DFT results

SevenNet-0+D3(BJ) (machine-learned potential) run on β-Sb2Te3 finished: volume of the conventional unit cell (Z = 4) = 612.6 Å³, volume per atom = 30.63 Å³
SevenNet-0 (machine-learned potential) run on spinel Ge3N4 finished: volume of the conventional unit cell (Z = 8) = 575.3 Å³, volume per atom = 10.27 Å³
DFT (PBE) run on Ca2 S1 Se1 (space group P4/mmm) finished: volume of the conventional unit cell = 99.93 Å³, number of atoms in the cell = 4
mBEEF run on titanium molybdenum carbide (TiMoC2) (space group R3m) finished: volume of the conventional unit cell (hexagonal axes) = 121.8 Å³, number of formula units Z = 3, volume per atom = 10.15 Å³
DFT (r2SCAN) run on nickel arsenide (Ni7As) (space group Fm-3m) finished: volume of the conventional unit cell = 347.8 Å³, number of atoms in the cell = 32, volume per atom = 10.87 Å³
DFT (r2SCAN) run on barium calcium niobium oxide (BaCaNb4O8) (space group P21/m) finished: volume of the conventional unit cell = 376.0 Å³, number of formula units Z = 2
DFT (r2SCAN) run on scandium tantalum phosphide (ScTaP2) (space group P4/mmm) finished: volume of the conventional unit cell (Z = 1) = 67.83 Å³, volume per atom = 16.96 Å³
DFT (r2SCAN) run on zirconium molybdenum nitride (ZrMoN) (space group P4/nmm) finished: volume of the conventional unit cell (Z = 2) = 80.76 Å³
GFN1-xTB (tight binding) run on C2 Si5 (space group R3m) finished: volume of the conventional unit cell (hexagonal axes) = 679.8 Å³, number of formula units Z = 6
DFT (r2SCAN) run on intermetallic CoPt6Ga (space group P4/mmm) finished: volume of the conventional unit cell (Z = 1) = 117.9 Å³, volume per atom = 14.74 Å³
optB88-vdW run on C1 Hf2 N1 (space group Pmmn) finished: volume of the conventional unit cell = 96.88 Å³, number of atoms in the cell = 8, volume per atom = 12.11 Å³
SevenNet-0 (machine-learned potential) run on silver copper gallium oxide (AgCu2GaO4) (space group I-42m) finished: volume of the conventional unit cell (16 atoms) = 193.8 Å³
r2SCAN+U run on Ag2BiNi2V3O12 (space group I41/acd) finished: volume of the conventional unit cell = 1942 Å³, number of atoms in the cell = 160
GFN1-xTB (tight binding) run on Al3 As1 Ga1 P2 Sb1 (space group Amm2) finished: volume of the conventional unit cell = 362.5 Å³, number of atoms in the cell = 16
r2SCAN+rVV10 run on nickel indium arsenide (Ni7InAs2) (space group I4/mmm) finished: volume of the conventional unit cell (Z = 2) = 256.2 Å³
optB86b-vdW run on strontium lead sulfide (SrPb3S4) (space group R-3m) finished: volume of the conventional unit cell (hexagonal axes, 24 atoms) = 640.1 Å³